compound; space group; case; method; remark; result
Sr2LuRuO6; P21/c; -; HSE06; -; density ρ 6.84 g/cm³
Mn2CoSr8N8; C2/m, #12; -; r2SCAN; -; "Co 3d orbital occupancy per atom 7.6; EF-referenced center of mass of the occupied Co 3d partial DOS -2.14 eV; Mn 3d orbital occupancy per atom 5.4; EF-referenced center of mass of the occupied Mn 3d partial DOS -3.08 eV; N 2p orbital occupancy per atom 4.5; EF-referenced center of mass of the occupied N 2p partial DOS -3.13 eV"
Pt2AgS3; P-3m1, #164; -; r2SCAN; -; "average Bader volume per Ag atom 19.1 Å^3; average Bader volume per Pt atom 17.5 Å^3; average Bader volume per S atom 19.4 Å^3"
Ba5Bi3; P63/mcm; (10-11) surface, ending in Bi over half a plane of Ba and Ba; r²SCAN+rVV10; -; displacement of surface bismuth atoms away from the middle of the slab -0.82 Å
baddeleyite-type HfO2; -; complex formed by an O monovacancy and a Sc dopant on a Hf site (VO–ScHf); HSE06; -; "(2-/-) charge transition level above the VBM 5.57 eV; (2-/-) charge transition level below the CBM 0.12 eV"
Hf2Pb2Ge11O30; C2/m, #12; (111) face; r²SCAN+rVV10; -; "surface electron affinity at the semilocal level 6.29 eV; surface IE (semilocal DFT) 7.91 eV"
BiKO2; C2/c, #15; -; GW (G₀W₀@r²SCAN); -; theoretical bandgap 3.44 eV
GaCuLa3; P21/m, #11; -; r2SCAN; -; "La 5d orbital occupancy per atom 2.3; EF-referenced center of mass of the occupied La 5d partial DOS -1.51 eV; La 4f orbital occupancy per atom 0.1; EF-referenced center of mass of the occupied La 4f partial DOS -1.08 eV; Cu 3d orbital occupancy per atom 9.7; EF-referenced center of mass of the occupied Cu 3d partial DOS -2.95 eV"
Ba4RhAg; C2/c; -; r²SCAN+rVV10; -; "G 5.6 GPa; tensile modulus 15.0 GPa; transverse contraction ratio 0.33; density ρ 5.15 g/cm³; hydrostatic bulk modulus 13.4 GPa; universal elastic anisotropy index 7.2"
Sc4CaSrO8; F-43m, #216; -; r²SCAN+D3(BJ); -; formation energy per atom -3.68 eV atom⁻¹
cubic ThN(111) contact on monoclinic Lu2Si2O7(110), lattice match 2; -; -; r²SCAN+rVV10 with HSE06 band edges; this method failed a lab check: a barrier's change between two metals on one substrate; "n-type Schottky barrier height 2.68 eV; p-type Schottky barrier height 4.05 eV"
Ti2V2GeSi; P4mm; (100) surface, ending in TiVGe over TiVSi and, on the other side, ending in TiVSi over TiVGe; r2SCAN; -; "avg. surface energy γs 2.66 J/m²; directionally averaged mean tensile surface stress f 2.6 N/m"